Calculated properties

[Boltzmann equation in r2SCAN+U, with Al's mass set to 52] AlCr(BO3)2 [R-3], temperature: 300, mass of: Al, mass: 52.0 (remark: without scattering by spins): b-axis κ_L at 300 K (r2SCAN+U, phonon BTE, one element's mass altered) = 36.13 W/mK, c-axis lattice thermal conductivity at 300 K from the Boltzmann transport equation in r2SCAN+U with the atomic mass of one element modified = 31.48 W/mK